First-principles data

DFT-r2SCAN run on Sc6SeO12 (space group R-3) finished: specific heat c_v at 298 K = 0.644 J g⁻¹ K⁻¹
DFT-r2SCAN run on Be2 Mg1 S3 (space group #9) finished: specific heat c_v at 298 K = 0.850 J g⁻¹ K⁻¹